First-principles data

When CuO₃P in Pbcm is calculated with r2SCAN+rVV10, the electron effective mass along b is 0.77 m_0, the me* along c is 0.77 m_0 and the electron effective mass along a is 0.94 m_0.